First-principles data

| formula | space group | method | result |
|---|---|---|---|
| BaMgAg2 | R-3m, No. 166 | r2SCAN | abs(CQ) for Mg 11.6 MHz; highest Mg NQR frequency 3.49 MHz; EFG Vzz (Ag) 9.83 ×10²¹ V/m²; quadrupole asymmetry parameter for silver 0.00 |
| Rb2Ni2PdS4 | Fmmm, No. 69 | r2SCAN | abs(CQ) for Ni 47.4 MHz; highest Ni NQR frequency 24.5 MHz; EFG Vzz (S) -2.31 ×10²¹ V/m²; quadrupole asymmetry parameter for sulfur 0.92; abs(CQ) for S 3.88 MHz; highest S NQR frequency 2.19 MHz |
| BaLaPuO6 | P-31c, No. 163 | r2SCAN+U | abs(CQ) for La 95.7 MHz; highest La NQR frequency 20.5 MHz; EFG Vzz (O) 4.74 ×10²¹ V/m²; quadrupole asymmetry parameter for oxygen 0.07; abs(CQ) for O 2.94 MHz; highest O NQR frequency 0.880 MHz |
| SrMg4Cu2 | P42/mnm | r2SCAN | abs(CQ) for Mg 3.78 MHz; highest Mg NQR frequency 1.03 MHz; EFG Vzz (Cu) 2.03 ×10²¹ V/m²; quadrupole asymmetry parameter for copper 0.24; abs(CQ) for Cu 10.8 MHz; highest Cu NQR frequency 5.46 MHz |
| HfZnGa | P63/mmc | r2SCAN | abs(CQ) for Zn 8.41 MHz; highest Zn NQR frequency 2.52 MHz; EFG Vzz (Ga) 3.93 ×10²¹ V/m²; quadrupole asymmetry parameter for gallium 0.00; abs(CQ) for Ga 16.3 MHz; highest Ga NQR frequency 8.13 MHz |
| Rb2HfBr4F2 | C2/m, No. 12 | r2SCAN+rVV10 | abs(CQ) for Hf 3899 MHz; highest Hf NQR frequency 835 MHz; EFG Vzz (Br) 15.9 ×10²¹ V/m²; quadrupole asymmetry parameter for bromine 0.48; abs(CQ) for Br 118 MHz; highest Br NQR frequency 61.4 MHz |
| CaPt2GaSn | P4/nmm | r2SCAN | abs(CQ) for Ga 7.99 MHz; highest Ga NQR frequency 3.99 MHz; EFG Vzz (Sn) -7.17 ×10²¹ V/m²; quadrupole asymmetry parameter for tin 0.00 |
| CsCaIBr2 | I4/mcm, No. 140 | r2SCAN+rVV10 | abs(CQ) for Ca 1.43 MHz; highest Ca NQR frequency 0.306 MHz; EFG Vzz (I) 12.8 ×10²¹ V/m²; quadrupole asymmetry parameter for iodine 0.00; abs(CQ) for I 212 MHz; highest I NQR frequency 63.7 MHz |
| BaZnVF7 | P21/c, No. 14 | r2SCAN+U | abs(CQ) for Zn 11.8 MHz; highest Zn NQR frequency 3.18 MHz; EFG Vzz (V) -9.60 ×10²¹ V/m²; quadrupole asymmetry parameter for vanadium 0.19; abs(CQ) for V 12.1 MHz; highest V NQR frequency 2.58 MHz |
| C10H17AuCuN6O | P-1, No. 2 | r2SCAN+rVV10 | abs(CQ) for O 6.65 MHz; highest O NQR frequency 1.78 MHz |
| PmAsO4 | I41/amd, No. 141 | r2SCAN | abs(CQ) for O 7.87 MHz; highest O NQR frequency 2.36 MHz |
| Fe5ZnGa2 | I4/mmm, No. 139 | r2SCAN | abs(CQ) for Ga 19.4 MHz; highest Ga NQR frequency 9.72 MHz |